Calculated properties

cubic Co4MgSc [F-43m, No. 216] was studied in r2SCAN, where its density equals 6.27 g/cm³.

Within r²SCAN+rVV10 with HSE06 band edges, titanium on the tin site (TiSn) in ilmenite-type SnTiO3 (under the most favorable growth conditions for the defect) (remark: further charges may be stable) is found to have a formation energy with Fermi level at valence band top (charge +1) of 1.54 eV.

hexagonal Pt6CrTi [P6_3/mmc, No. 194] was studied in r2SCAN, where its shear modulus equals 92 GPa and its Young's modulus equals 247 GPa.

Within r2SCAN, the (110) surface plane of cubic Al13Cr4Si4 [F-43m, No. 216] is found to have a surface energy of 1.57 J/m².

orthorhombic TaPb2ScO6 [Amm2, No. 38] was studied in HSE06, where its calculated band gap equals 3.91 eV.

the tetragonal ZnF2 (100)/tetragonal BaTiO3 (110) interface was studied in r²SCAN+rVV10, where its work of separation equals 1.78 J/m², its shortest distance across equals 1.93 Å and its interface dipole equals 1.07 eV.

monoclinic AgBa3O [C2/m, No. 12] was studied in r²SCAN+rVV10, where its interband ε2 (0.5 eV) equals 32, its interband ε2 (0.75 eV) equals 30, its interband ε2 (1 eV) equals 19, its interband ε2 (1.25 eV) equals 12, its interband ε2 (1.5 eV) equals 11 and its interband ε2 (2 eV) equals 5.6.

rhombohedral Al13Fe3 [R3c, No. 161] was studied in r2SCAN, where its interband ε2 (0.5 eV) equals 53, its interband ε2 (0.75 eV) equals 26, its interband ε2 (1 eV) equals 31, its interband ε2 (1.25 eV) equals 37, its interband ε2 (1.5 eV) equals 31 and its interband ε2 (2 eV) equals 28.